RbMg3ZnPAs2 [Pmm2] by vdW-DF3-opt1 => conventional cell volume (8 atoms) 188.7 Å³
CrPt6Pb [P4/mmm] by MACE-MPA-0 (machine-learned potential) => volume of the unit cell (Z = 1) 130.9 Å³